Task: estimate the r²SCAN with HSE06 band edges result for an Al vacancy in YAM (YAM) (site 4e at 0.09 0.68 0.38, in the growth that favours it most).
Answer: formation energy with Fermi level at valence band top (charge -3) 12.07 eV

Q: What does r²SCAN+rVV10 with HSE06 band edges give for an Al-for-Sn substitution in MgSnAsP (space group I2₁2₁2₁) (in the growth that favours it most)?
A: The formation energy with Fermi level at valence band top (charge +1) is 1.57 eV, the formation energy with Fermi level at valence band top (charge 0) is 1.49 eV and the formation energy with Fermi level at valence band top (charge -1) is 1.53 eV.

Task: estimate the r²SCAN+rVV10 with HSE06 band edges result for interstitial Zn in HgZn2Te3 (space group Cc) (in the growth that favours it most) (remark: further charges may be stable).
Answer: formation energy with Fermi level at valence band top (charge +2) 0.58 eV

Q: What does r²SCAN with HSE06 band edges give for an Al-for-Ge substitution in post-perovskite magnesium metagermanate (in the growth that favours it most) (remark: further charges may be stable)?
A: The formation energy with Fermi level at valence band top (charge +1) is 1.47 eV, the formation energy with Fermi level at valence band top (charge 0) is 1.22 eV and the formation energy with Fermi level at valence band top (charge -1) is 2.63 eV.

Q: What does r²SCAN+rVV10 with HSE06 band edges give for a Ti-for-Ta substitution in AgCu₂TaSe₄ (space group P4̄2m) (in the growth that favours it most)?
A: The formation energy with Fermi level at valence band top (charge 0) is 0.98 eV and the formation energy with Fermi level at valence band top (charge -1) is 1.24 eV.

Task: estimate the r²SCAN with HSE06 band edges result for a Ti-for-Al substitution in strontium dialuminate (space group C2/c) (site 8f at 0.17 0.09 0.79, in the growth that favours it most).
Answer: formation energy with Fermi level at valence band top (charge +1) -2.73 eV and formation energy with Fermi level at valence band top (charge -1) 7.24 eV

Q: What does r²SCAN with HSE06 band edges give for a Cl-for-O substitution in scheelite-type hafnium germanate (in the growth that favours it most)?
A: The formation energy with Fermi level at valence band top (charge +1) is -0.59 eV, the formation energy with Fermi level at valence band top (charge 0) is 4.63 eV and the formation energy with Fermi level at valence band top (charge -1) is 8.91 eV.

Q: What does r²SCAN with HSE06 band edges give for O on Ge's site in zinc-blende GeSi (space group F-43m) (in the growth that favours it most)?
A: The formation energy with Fermi level at valence band top (charge 0) is 3.82 eV, the formation energy with Fermi level at valence band top (charge -2) is 5.35 eV, the formation energy with Fermi level at valence band top (charge -3) is 6.78 eV and the formation energy with Fermi level at valence band top (charge -4) is 8.28 eV.

Task: estimate the r²SCAN+rVV10 with HSE06 band edges result for a Tb-for-Cd substitution in ordered CdTe₀.₂₅Se₀.₇₅ (space group Pmm2) (site 1b at 0 0.5 0.04, in the growth that favours it most).
Answer: formation energy with Fermi level at valence band top (charge +1) -0.06 eV and formation energy with Fermi level at valence band top (charge 0) 1.21 eV

Q: What does r²SCAN+rVV10 with HSE06 band edges give for an O-for-S substitution in 3R-molybdenum disulfide (site 3a at 0 0 0.25, in the growth that favours it most)?
A: The formation energy with Fermi level at valence band top (charge 0) is 0.47 eV.

Q: What does r²SCAN with HSE06 band edges give for a Sn-for-In substitution in InPS₄ (space group I4̄) (in the growth that favours it most) (remark: further charges may be stable)?
A: The formation energy with Fermi level at valence band top (charge +1) is -0.88 eV, the formation energy with Fermi level at valence band top (charge 0) is 0.98 eV and the formation energy with Fermi level at valence band top (charge -1) is 2.83 eV.

Q: What does r²SCAN with HSE06 band edges give for an As vacancy in SrAs₂O₆ (space group P3̄1m) (in the growth that favours it most)?
A: The formation energy with Fermi level at valence band top (charge +1) is 6.71 eV, the formation energy with Fermi level at valence band top (charge 0) is 8.11 eV, the formation energy with Fermi level at valence band top (charge -1) is 10.70 eV, the formation energy with Fermi level at valence band top (charge -2) is 14.52 eV and the formation energy with Fermi level at valence band top (charge -3) is 18.45 eV.

Q: What does r²SCAN+rVV10 with HSE06 band edges give for an As antisite on the Sb site in Sr₄SbAsO (space group I4mm) (in the growth that favours it most)?
A: The formation energy with Fermi level at valence band top (charge 0) is 0.05 eV.

Task: estimate the r²SCAN with HSE06 band edges result for a N-for-Si substitution in C40 chromium disilicide (space group P6₂22) (in the growth that favours it most) (remark: further charges may be stable).
Answer: formation energy with Fermi level at valence band top (charge -1) 5.44 eV and formation energy with Fermi level at valence band top (charge -3) 6.57 eV

Q: What does r²SCAN+rVV10 with HSE06 band edges give for an O-for-S substitution in Al₄(P₂S₆)₃ (space group C2) (site 4c at 0.08 0.02 0.76, in the growth that favours it most) (remark: further charges may be stable)?
A: The formation energy with Fermi level at valence band top (charge 0) is 0.68 eV.

Q: What does r²SCAN with HSE06 band edges give for K on Ba's site in BaLa2ZnS5 (space group I4/mcm) (in the growth that favours it most) (remark: further charges may be stable)?
A: The formation energy with Fermi level at valence band top (charge +1) is 0.76 eV and the formation energy with Fermi level at valence band top (charge -1) is 1.44 eV.